{"compound": "Cl8FrRbTl2", "space_group": "I-4", "method": "r2SCAN+rVV10", "electron effective mass [m0]": 0.86}
{"compound": "Cl8Li2SnTh", "space_group": "P-1", "method": "r2SCAN+rVV10", "electron effective mass [m0]": 3.20}
{"compound": "barium bismuth niobate (BaBi2Nb2O9)", "space_group": "I4/mmm", "method": "r²SCAN", "electron effective mass [m0]": 0.47}
{"compound": "Sr2LuOsO6", "space_group": "P21/c", "method": "r²SCAN", "electron effective mass [m0]": 0.88}
{"compound": "Br5SrY", "space_group": "P2_1/m", "method": "r2SCAN+rVV10", "electron effective mass [m0]": 9.40}
{"compound": "C13H10BrN3", "space_group": "P2_1", "method": "r2SCAN+rVV10", "electron effective mass [m0]": 11.00}
{"compound": "Cu2MgSiTe4", "space_group": "I-42m", "method": "mBJ", "electron effective mass [m0]": 0.42}
{"compound": "F5InSr", "space_group": "C2/c", "method": "r²SCAN", "electron effective mass [m0]": 0.64}
{"compound": "AgAs3O8", "space_group": "C2/m", "method": "r²SCAN", "electron effective mass [m0]": 0.45}
{"compound": "ScIn3S6", "space_group": "R32", "system": "R32 order with 50% unlike pairs", "method": "TM", "electron effective mass [m0]": 0.18}
{"compound": "C5H5N2NaO4", "space_group": "P-1", "method": "r2SCAN+rVV10", "electron effective mass [m0]": 8.20}
{"compound": "GeS4Si", "space_group": "P-3m1", "system": "1:1 superlattice", "method": "TM", "electron effective mass [m0]": 0.41}
{"compound": "barium tellurite (BaTeO3)", "space_group": "Pnma", "method": "r²SCAN", "electron effective mass [m0]": 1.70}
{"compound": "BrCl5Sc2", "space_group": "P1", "method": "rVV10", "remark": "doubtful", "electron effective mass [m0]": 3.09}
{"compound": "HgMgS2", "space_group": "R-3m", "method": "GGA-PBEsol", "remark": "doubtful", "electron effective mass [m0]": 0.27}
{"compound": "CrLi3O8", "space_group": "I-42m", "method": "GGA-PBEsol", "remark": "doubtful", "electron effective mass [m0]": 2.67}